{"formula": "CaO4W", "sg": "P2/c", "xc": "r²SCAN", "volume of the conventional unit cell (12 atoms) [Å³]": 152.6}
{"formula": "kappa-Ga2O3", "xc": "CHGNet 0.3.0 (machine-learned potential)", "cell volume (Z = 8) [Å³]": 424.5}
{"formula": "ZrTi2Se6", "sg": "C2/m", "xc": "r²SCAN+D3(BJ)-ATM", "volume of the conventional unit cell (Z = 2) [Å³]": 432.8}
{"formula": "ordered Cs0.2Rb0.8I", "sg": "R-3m", "xc": "PET-OMat-S (machine-learned potential)", "unit cell volume (hexagonal axes) [Å³]": 1624, "number of atoms in the cell": 30, "volume per atom [Å³]": 54.14}
{"formula": "HfTi2N", "sg": "Cmc21", "xc": "r²SCAN", "unit cell volume [Å³]": 237.7, "number of atoms in the cell": 16, "volume per atom [Å³]": 14.86}
{"formula": "ordered Na0.5Li0.5VO3", "sg": "C2/c", "xc": "MACE-MPA-0 (machine-learned potential)", "unit cell volume (40 atoms) [Å³]": 582.5}
{"formula": "Cu4GePbS4Se2", "sg": "Cm", "xc": "PET-OMat-S (machine-learned potential)", "conventional cell volume (Z = 2) [Å³]": 508.3}
{"formula": "sigma-phase AlTa2", "xc": "MACE-MPA-0 (a learned potential that was trained on PBE), at its own relaxed structure and not DFT's", "unit-cell volume (30 atoms) [Å³]": 515.1, "volume per atom [Å³]": 17.17}
{"formula": "H4Ni3O6", "sg": "C2/m", "xc": "r²SCAN", "unit cell volume (26 atoms) [Å³]": 199.2}
{"formula": "CdCu2Se4Si", "sg": "I-42m", "xc": "PET-MAD-S 1.6+D3(BJ) (machine-learned potential)", "conventional cell volume (Z = 2) [Å³]": 352.1, "volume per atom [Å³]": 22.01}
{"formula": "NbPt2", "sg": "Immm", "xc": "r²SCAN+rVV10", "unit-cell volume [Å³]": 94.01, "number of formula units Z": 2}
{"formula": "CuPtZn4", "sg": "C2/m", "xc": "PBEsol", "unit cell volume [Å³]": 160.5, "number of formula units Z": 2}